crystal; space group; functional; remark; result
Cu2TlInSe4; I-4, tetragonal; PET-OMAD-S (machine-learned potential); -; "G_VRH 19.04 GPa; isotropic Young's modulus in the Voigt–Reuss–Hill (VRH) scheme 51.43 GPa; frequency of the highest optical mode at Γ in the computed cell 200.5 cm-1; alloy formation enthalpy from the I-42d parent compounds CuInSe2 and CuTlSe2 0.510 meV per atom; νH 0.350; polycrystalline P-wave velocity 3.586 km/s"
In2AlBAs4; Amm2, orthorhombic; PET-MAD-S 1.6 (machine-learned potential); -; "G_VRH 36.93 GPa; isotropic Young's modulus in the Voigt–Reuss–Hill (VRH) scheme 93.83 GPa; νH 0.270; empirically estimated Vickers hardness 5.577 GPa; polycrystalline P-wave velocity 4.773 km/s; transverse elastic wave velocity in the polycrystal 2.678 km/s"
Zn8S6TeSe; Pm, monoclinic; Stillinger-Weber (force field); -; "G_VRH 32.03 GPa; isotropic Young's modulus in the Voigt–Reuss–Hill (VRH) scheme 84.83 GPa; νH 0.324; polycrystalline P-wave velocity 5.251 km/s; transverse elastic wave velocity in the polycrystal 2.678 km/s; Debye temperature derived from elastic moduli 321.6 K"
TlGeSbI6; P312; PET-OMat-S (machine-learned potential); -; "G_VRH 5.13 GPa; isotropic Young's modulus in the Voigt–Reuss–Hill (VRH) scheme 13.43 GPa; C11 21.53 GPa; C12 10.69 GPa; C13 7.85 GPa; C33 13.83 GPa"
VWNbRu; F-43m, cubic; PET-OMAD-S (machine-learned potential); -; "G_VRH 99.26 GPa; isotropic Young's modulus in the Voigt–Reuss–Hill (VRH) scheme 261.4 GPa; C11 380.5 GPa; C12 166.1 GPa; C44 94.31 GPa; νH 0.317"
Cd3Hg2ZnTe6; P3m1; DFT-r2SCAN; -; "G_VRH 14.76 GPa; isotropic Young's modulus in the Voigt–Reuss–Hill (VRH) scheme 39.57 GPa; C11 60.97 GPa; C12 33.29 GPa; C13 26.88 GPa"
AgPt; P4/nmm; PET-OMAD-S (machine-learned potential); -; "G_VRH 58.83 GPa; isotropic Young's modulus in the Voigt–Reuss–Hill (VRH) scheme 158.2 GPa; C11 304.4 GPa; C12 89.26 GPa; C13 133.8 GPa; C33 210.3 GPa"
B6PBi3Sb2; P3m1, trigonal; DFT-PBEsol; -; "G_VRH 74.32 GPa; isotropic Young's modulus in the Voigt–Reuss–Hill (VRH) scheme 177.8 GPa; C11 201.0 GPa; C12 51.91 GPa; C13 35.10 GPa; C33 232.0 GPa"
Fe2Pt3Ni2; I4mm, tetragonal; EAM (force field); doubtful: it relaxed to a cell whose proportions differ from the given one's by over 8%; "G_VRH 44.27 GPa; isotropic Young's modulus in the Voigt–Reuss–Hill (VRH) scheme 122.8 GPa; C11 282.8 GPa; C12 180.5 GPa; C13 194.0 GPa; C33 174.4 GPa"
MnCo2Ru3; Amm2, orthorhombic; SevenNet-l3i5 (machine-learned potential); -; "G_VRH 81.00 GPa; isotropic Young's modulus in the Voigt–Reuss–Hill (VRH) scheme 208.1 GPa; frequency of the highest optical mode at Γ in the computed cell 298.1 cm-1; alloy formation enthalpy from the Amm2 parent compounds MnRu5 and MnCo5 69.91 meV per atom; νH 0.284; polycrystalline P-wave velocity 5.070 km/s"
Ba3Si5; P-62m, hexagonal; PET-OMAD-S (machine-learned potential); -; "G_VRH 29.84 GPa; isotropic Young's modulus in the Voigt–Reuss–Hill (VRH) scheme 72.32 GPa; C11 83.73 GPa; C12 19.24 GPa; C13 26.28 GPa; C33 66.14 GPa"
CaAu4Hg2; I4/mmm, tetragonal; PET-OMAD-S (machine-learned potential); -; "G_VRH 16.44 GPa; isotropic Young's modulus in the Voigt–Reuss–Hill (VRH) scheme 46.67 GPa; C11 128.8 GPa; C12 79.19 GPa; C13 73.70 GPa; C33 158.8 GPa"
SnSi9; Imm2; PET-OMAD-S (machine-learned potential); -; "G_VRH 43.03 GPa; isotropic Young's modulus in the Voigt–Reuss–Hill (VRH) scheme 109.6 GPa; νH 0.273; empirically estimated Vickers hardness 6.497 GPa; polycrystalline P-wave velocity 6.886 km/s; transverse elastic wave velocity in the polycrystal 3.846 km/s"
MoAu3; R-3m, rhombohedral; EAM (force field); -; "G_VRH 29.17 GPa; isotropic Young's modulus in the Voigt–Reuss–Hill (VRH) scheme 82.21 GPa; C11 206.0 GPa; C12 130.6 GPa; C13 118.4 GPa; C33 213.3 GPa"
Al7N2P5; R3m, rhombohedral; SevenNet-l3i5 (machine-learned potential); -; "G_VRH 36.89 GPa; isotropic Young's modulus in the Voigt–Reuss–Hill (VRH) scheme 97.80 GPa; C11 135.6 GPa; C12 79.27 GPa; C13 53.48 GPa; C33 202.0 GPa"
Ni2AuCuSn4; P-3m1, trigonal; PET-OMat-S (machine-learned potential); -; "G_VRH 36.84 GPa; isotropic Young's modulus in the Voigt–Reuss–Hill (VRH) scheme 97.73 GPa; C11 130.9 GPa; C12 77.82 GPa; C13 66.42 GPa; C33 162.4 GPa"